DFT results

Crystal  Space group  Case  Theory  Remark  Magnetic moment [μB/atom]
Fe16Ni5O32Zn3  P1, triclinic  -  r2SCAN+U  -  0.71
Br6K2MgMn  P21/c, monoclinic  -  r2SCAN+U+rVV10  -  0.00
BaMo2O6  Fm-3m  -  r2SCAN+rVV10  -  0.00
CTaTi  C2/m, monoclinic  -  DFT (r2SCAN)  -  0.00
Ga2Mn2Sn  P-3m1, trigonal  (0001)-oriented surface, 9.9 Å film  DFT (PBEsol)  -  1.00
Co2FeIr6Zr3  C2/m, monoclinic  -  DFT (r2SCAN)  not the ground state; doubtful: it relaxed to a cell whose proportions differ from the given one's by over 8%  0.70
CuSiYb  P63/mmc, hexagonal  -  DFT (r2SCAN)  -  0.00
zincblende cadmium(II) telluride  F-43m, cubic  -  DFT (r2SCAN)  -  0.00
LiMnO8P2  P-1, triclinic  -  r2SCAN+U  -  0.00
KNaSe3  Cmc21, orthorhombic  -  DFT (r2SCAN)  -  0.00
K2Pb2Ge2O7  P-3  -  r2SCAN+rVV10  -  0.00
As5CdCuGe3  P1, triclinic  -  r2SCAN+rVV10  -  0.00